First-principles data

r²SCAN run on monoclinic Ti₂Pd₃Cu₄ (C2/m) finished: unit cell volume (18 atoms) = 243.4 Å³